First-principles data

HSE06 gives chalcopyrite AgInTe2(110) with a tetragonal InGaSb2(100) [zincblende (110)] overlayer (remark: not checked against measurements) a ΔEv (InGaSb2 relative to AgInTe2) of 0.52 eV and a ΔEc (InGaSb2 relative to AgInTe2) of -0.17 eV.

r2SCAN+rVV10 with HSE06 band edges predicts that Pm-3m TlBr(100) on P-43m Cu3VSe4(100) has a ΔEv (TlBr relative to Cu3VSe4) of -0.339 eV and a ΔEc (TlBr relative to Cu3VSe4) of -0.185 eV.

HSE06 gives chalcopyrite MgGeAs2(001) with a tetragonal CdSnP2(100) overlayer, coincidence cell 3 (remark: not checked against measurements) a ΔEv (CdSnP2 relative to MgGeAs2) of -0.16 eV and a ΔEc (CdSnP2 relative to MgGeAs2) of -0.48 eV.

r2SCAN+rVV10 with HSE06 band edges predicts that C-type Pr2O3(110) with a tetragonal LaOF(100) overlayer (remark: 4f levels left out) has a ΔEv (LaOF relative to Pr2O3) of -0.18 eV and a ΔEc (LaOF relative to Pr2O3) of 1.17 eV.

r2SCAN+rVV10 with HSE06 band edges predicts that rock-salt NiO(100) with a tetragonal PrOI(001) overlayer (remark: 4f levels left out) has a ΔEv (PrOI relative to NiO) of -1.27 eV and a ΔEc (PrOI relative to NiO) of -1.57 eV.

r2SCAN+rVV10 with HSE06 band edges gives trigonal CaZn2As2(0001) with a tetragonal ZrO2(101) overlayer a ΔEv (ZrO2 relative to CaZn2As2) of -4.24 eV and a ΔEc (ZrO2 relative to CaZn2As2) of 0.24 eV.

r2SCAN+rVV10 with HSE06 band edges predicts that cubic InP(111)B with a tetragonal K2PdCl4(100) overlayer, coincidence cell 2 has a ΔEv (K2PdCl4 relative to InP) of -2.08 eV and a ΔEc (K2PdCl4 relative to InP) of -0.413 eV.

r2SCAN+rVV10 with HSE06 band edges predicts that orthorhombic SrGd2O4(001) with a cubic BaTe(100) overlayer (remark: 4f levels left out) has a ΔEv (BaTe relative to SrGd2O4) of 1.54 eV and a ΔEc (BaTe relative to SrGd2O4) of -1.51 eV.

r2SCAN+rVV10 with HSE06 band edges predicts that Fm-3m CaO(100) on R-3m KLuS2(0001) has a ΔEv (CaO relative to KLuS2) of -2.55 eV and a ΔEc (CaO relative to KLuS2) of -0.52 eV.

r2SCAN+rVV10 with HSE06 band edges gives orthorhombic LaGaO3(001) with a cubic LaAlO3(110) overlayer a ΔEv (LaAlO3 relative to LaGaO3) of 0.19 eV and a ΔEc (LaAlO3 relative to LaGaO3) of -0.44 eV.

r2SCAN+rVV10 with HSE06 band edges gives orthorhombic Au2O3(010) with a cubic BaO(100) overlayer a ΔEv (BaO relative to Au2O3) of 0.44 eV and a ΔEc (BaO relative to Au2O3) of 1.16 eV.

r2SCAN+rVV10 with HSE06 band edges predicts that trigonal Te(10-10) with an orthorhombic CaMnO3(001) overlayer has a ΔEv (CaMnO3 relative to Te) of -2.19 eV and a ΔEc (CaMnO3 relative to Te) of -0.70 eV.

r2SCAN+rVV10 with HSE06 band edges gives orthorhombic Ca2Sn(100) with an orthorhombic Si2N2O(110) overlayer a ΔEv (Si2N2O relative to Ca2Sn) of -3.95 eV and a ΔEc (Si2N2O relative to Ca2Sn) of 2.32 eV.

r2SCAN+rVV10 with dielectric-dependent hybrid r2SCAN band edges predicts that tetragonal CuInSe2(110) with a tetragonal AlInAs2(100) [zincblende (110)] overlayer (remark: not checked against measurements) has a ΔEv (AlInAs2 relative to CuInSe2) of 0.08 eV and a ΔEc (AlInAs2 relative to CuInSe2) of 0.90 eV.

r2SCAN+rVV10 with HSE06 band edges gives apatite Ca5P3O12F(0001) with a trigonal SnS2(0001) overlayer a ΔEv (SnS2 relative to Ca5P3O12F) of 0.0478 eV and a ΔEc (SnS2 relative to Ca5P3O12F) of -5.21 eV.

r2SCAN+rVV10 with HSE06 band edges predicts that P63/mmc InSe(0001) on F-43m BN(110) has a ΔEv (InSe relative to BN) of 2.08 eV and a ΔEc (InSe relative to BN) of -2.59 eV.